Simulation summary

| Compound | Space group | Method | Result |
|---|---|---|---|
| Na2LiAg2AuC6 | C2 | DFT (PBEsol) | volume of the unit cell (Z = 2) 466.7 Å³ |
| Hf2S | P6_3/mmc | r2SCAN meta-GGA | volume of the unit cell 116.3 Å³; number of atoms in the cell 6 |
| Sr2TiBiO6 | P4/mmm | SevenNet-0 (machine-learned potential) | volume of the unit cell 144.7 Å³; number of atoms in the cell 10; volume per atom 14.47 Å³ |
| NiCuZn2Se4 | I-42m | r2SCAN meta-GGA | volume of the unit cell 336.7 Å³; number of atoms in the cell 16 |
| CaGeO3 | R-3 | DFT (PBE) | volume of the unit cell (hexagonal axes) 360.0 Å³; number of formula units Z 6 |
| Bi2MgO6 | P-31m | r2SCAN+rVV10 | volume of the unit cell 122.9 Å³; number of atoms in the cell 9 |
| Ga3B2P5 | Imm2 | HISS | volume of the unit cell 324.4 Å³; number of atoms in the cell 20 |
| ZrTiCoNiGe2 | Pm | HSE06 hybrid DFT | volume of the unit cell (12 atoms) 173.5 Å³ |
| CuAu-ordered Ga2PAs | P-4m2 | r2SCAN meta-GGA | volume of the unit cell (4 atoms) 86.75 Å³ |
| PtPdSi2 | Pmn2_1 | AM05 | volume of the unit cell (8 atoms) 117.2 Å³; volume per atom 14.64 Å³ |
| spinel Co2FeO4 | - | r2SCAN meta-GGA | volume of the unit cell (56 atoms) 557.2 Å³ |
| NaCl-type VH | - | DFT-LDA | volume of the unit cell (Z = 4) 57.90 Å³; volume per atom 7.238 Å³ |
| Mg3Zn2O5 | I4/mmm | r2SCAN meta-GGA | volume of the unit cell (20 atoms) 189.3 Å³ |
| Ca2SnO2Se2 | C2/m | r2SCAN meta-GGA | volume of the unit cell 274.5 Å³; number of formula units Z 2 |
| spinel Er2MgSe4 | - | r2SCAN+rVV10 | volume of the unit cell (56 atoms) 1515 Å³; volume per atom 27.05 Å³ |
| Hf2TiGeO8 | Cm | r2SCAN meta-GGA | volume of the unit cell 310.4 Å³; number of atoms in the cell 24 |
| AuSbO | P2_1/m | r2SCAN+rVV10 | volume of the unit cell (72 atoms) 1371 Å³ |
| B2 HfRu | - | HSE06 hybrid DFT | volume of the unit cell 33.34 Å³; number of atoms in the cell 2 |
| In2CrN3 | C2/m | r2SCAN meta-GGA | volume of the unit cell 138.4 Å³; number of formula units Z 2 |
| α-cristobalite GeO2 | P41212 | DFT (PBE) | volume of the unit cell 181.6 Å³; number of atoms in the cell 12 |
| CsCrICl2 | Pnma | r2SCAN+rVV10 | volume of the unit cell 651.4 Å³; number of atoms in the cell 20 |
| AlB5N6 | P-62m | GFN1-xTB (tight binding) | volume of the unit cell 122.8 Å³; number of formula units Z 1; volume per atom 10.23 Å³ |
| Mo5CrGa2 | P-4m2 | r2SCAN meta-GGA | volume of the unit cell (Z = 1) 117.6 Å³; volume per atom 14.70 Å³ |
| Pb2ZrTiO6 | P4/mmm | SevenNet-0+D3(BJ) (machine-learned potential) | volume of the unit cell 135.6 Å³; number of atoms in the cell 10 |
| SrCa4Bi2O2 | Pmm2 | mBEEF | volume of the unit cell 231.4 Å³; number of formula units Z 1; volume per atom 25.71 Å³ |
| Na3LiBr4 | P-43m | PET-OMAD-S (machine-learned potential) | volume of the unit cell 255.7 Å³; number of formula units Z 1; volume per atom 31.96 Å³ |
| Ge3Si13 | Pm | PET-OMat-S (machine-learned potential) | volume of the unit cell 335.1 Å³; number of formula units Z 1 |
| AlZr2NbO8 | I-4 | r2SCAN meta-GGA | volume of the unit cell 255.9 Å³; number of atoms in the cell 24 |
| NO3Br | Pnma | r2SCAN+rVV10 | volume of the unit cell 332.6 Å³; number of formula units Z 4; volume per atom 16.63 Å³ |
| Mo3Rh4Co | Cmm2 | r2SCAN+rVV10 | volume of the unit cell (16 atoms) 222.3 Å³ |
| β-NiUO4 | - | r2SCAN+U | volume of the unit cell (24 atoms) 290.2 Å³ |
| Zr2N | I4_1/amd | SevenNet-0 (machine-learned potential) | volume of the unit cell (Z = 4) 201.3 Å³ |